Simulation summary

Crystal	Symmetry	System	Theory	Remark	Result
ordered Sn0.125Ge0.875Se0.125Te0.875	#1	neutral point defect Se_{Te} (site 6 of 7), periodic cell with 32 atoms	HSE06	-	computed largest energy gap near the Fermi level 0.240 eV; computed energy of the lowest unoccupied state relative to the highest occupied state 0.240 eV
GaNbO4	I41md	neutral Ga vacancy, 36-atom cell	GW (G₀W₀@r²SCAN)	doubtful	computed largest energy gap near the Fermi level 1.489 eV